Simulation summary

Crystal  Space group  Method  Remark  Net magnetic moment [μB/formula unit]
Ni5Ag2  C2/m  PBE  another spin order may be lower  2.72